Simulation summary

According to r2SCAN+rVV10, Ga2Te5 (C2/m, No. 12) (at 600 K) has a median velocity of phonons carrying heat along the best-conducting direction of 1.3 km s⁻¹ and a median phonon scattering time for heat-carrying modes in the direction of best heat conduction of 6.8 ps. According to r2SCAN+rVV10, ZrSe2S (P21/m) (at 600 K) has a median group velocity of heat-carrying phonons along the direction of lowest thermal conductivity of 1.6 km s⁻¹ and a median lifetime of heat-carrying phonons along the direction of lowest thermal conductivity of 46 ps. At the r2SCAN+rVV10 level, CuH2Se2O6 (P21/c, No. 14) (at 300 K) shows a κ-weighted median phonon speed of 2.0 km s⁻¹. According to r²SCAN, VPd2 (Immm) (at 300 K) has a median velocity of phonons carrying heat along the best-conducting direction of 1.7 km s⁻¹ and a median phonon scattering time for heat-carrying modes in the direction of best heat conduction of 5.9 ps. According to r²SCAN, VO2F (Cc, No. 9) (at 300 K) has a median velocity of phonons carrying heat along the best-conducting direction of 2.9 km s⁻¹ and a median phonon scattering time for heat-carrying modes in the direction of best heat conduction of 2.0 ps. According to r²SCAN, CaH2P2O7 (C2/c) (at 600 K) has a κ-weighted median phonon speed of 3.3 km s⁻¹ and a median phonon scattering time for heat-carrying modes of 3.6 ps. According to r²SCAN, Gd2SrO4 (Pnma, No. 62) (at 300 K) has a median group velocity of heat-carrying phonons along the direction of lowest thermal conductivity of 2.0 km s⁻¹ and a median lifetime of heat-carrying phonons along the direction of lowest thermal conductivity of 11 ps. According to r²SCAN, Na2C2O4 (P21/c) (at 300 K) has a κ-weighted median phonon speed of 2.8 km s⁻¹ and a median phonon scattering time for heat-carrying modes of 2.8 ps. According to r2SCAN+rVV10, WZnO4 (C2/c, No. 15) (at 300 K) has a median velocity of phonons carrying heat along the best-conducting direction of 2.3 km s⁻¹ and a median phonon scattering time for heat-carrying modes in the direction of best heat conduction of 11 ps. At the r2SCAN+rVV10 level, YInS3 (P21/m) (at 300 K) shows a median velocity of phonons carrying heat along the best-conducting direction of 1.8 km s⁻¹ and a median phonon scattering time for heat-carrying modes in the direction of best heat conduction of 12 ps. According to r2SCAN+rVV10, TiS3 (P21/m, No. 11) (at 600 K) has a median group velocity of heat-carrying phonons along the direction of lowest thermal conductivity of 2.3 km s⁻¹ and a median lifetime of heat-carrying phonons along the direction of lowest thermal conductivity of 23 ps. At the r²SCAN level, PbLa3VO8 (Cmcm) (at 300 K) shows a median velocity of phonons carrying heat along the best-conducting direction of 1.8 km s⁻¹ and a median phonon scattering time for heat-carrying modes in the direction of best heat conduction of 7.1 ps. At the r²SCAN level, Hf5Si3 (P63/mcm, No. 193) (at 300 K) shows a median velocity of phonons carrying heat along the best-conducting direction of 2.1 km s⁻¹ and a median phonon scattering time for heat-carrying modes in the direction of best heat conduction of 51 ps. According to r2SCAN+U, BaCaMn2O5 (P4/mmm) (at 300 K) has a median velocity of phonons carrying heat along the best-conducting direction of 2.8 km s⁻¹ and a median phonon scattering time for heat-carrying modes in the direction of best heat conduction of 6.4 ps. At the r2SCAN+U level, MnMgTeO6 (P312, No. 149) (at 300 K) shows a median velocity of phonons carrying heat along the best-conducting direction of 3.1 km s⁻¹ and a median phonon scattering time for heat-carrying modes in the direction of best heat conduction of 11 ps. At the r²SCAN level, CuYSrS3 (Pnma, No. 62) (at 600 K) shows a median group velocity of heat-carrying phonons along the direction of lowest thermal conductivity of 2.0 km s⁻¹ and a median lifetime of heat-carrying phonons along the direction of lowest thermal conductivity of 6.9 ps. At the r²SCAN level, KSrBe2B2O6F (P63/m, No. 176) (at 300 K) shows a median group velocity of heat-carrying phonons along the direction of lowest thermal conductivity of 2.1 km s⁻¹ and a median lifetime of heat-carrying phonons along the direction of lowest thermal conductivity of 2.2 ps. At the r²SCAN level, Cu3P2O8 (P-1, No. 2) (at 600 K) shows a median group velocity of heat-carrying phonons along the direction of lowest thermal conductivity of 1.2 km s⁻¹ and a median lifetime of heat-carrying phonons along the direction of lowest thermal conductivity of 1.8 ps. At the r2SCAN+rVV10 level, 1T-ZrTe2 (P-3m1, No. 164) (at 600 K) shows a median group velocity of heat-carrying phonons along the direction of lowest thermal conductivity of 1.0 km s⁻¹ and a median lifetime of heat-carrying phonons along the direction of lowest thermal conductivity of 25 ps. At the r²SCAN level, Ni2BaS4 (P21/m, No. 11) (at 600 K) shows a median velocity of phonons carrying heat along the best-conducting direction of 1.6 km s⁻¹ and a median phonon scattering time for heat-carrying modes in the direction of best heat conduction of 5.3 ps. At the r2SCAN+rVV10 level, orthorhombic SiP (at 300 K) shows a median velocity of phonons carrying heat along the best-conducting direction of 3.4 km s⁻¹ and a median phonon scattering time for heat-carrying modes in the direction of best heat conduction of 37 ps. At the r2SCAN+rVV10 level, InTe2Se (P21/m, No. 11) (at 300 K) shows a median velocity of phonons carrying heat along the best-conducting direction of 1.3 km s⁻¹ and a median phonon scattering time for heat-carrying modes in the direction of best heat conduction of 3.1 ps. At the r²SCAN level, Tl2SnO3 (Pnma) (at 300 K) shows a median velocity of phonons carrying heat along the best-conducting direction of 1.8 km s⁻¹ and a median phonon scattering time for heat-carrying modes in the direction of best heat conduction of 1.7 ps. According to r2SCAN+rVV10, Ga2BaSe4 (Cccm, No. 66) (at 600 K) has a median group velocity of heat-carrying phonons along the direction of lowest thermal conductivity of 1.3 km s⁻¹ and a median lifetime of heat-carrying phonons along the direction of lowest thermal conductivity of 11 ps.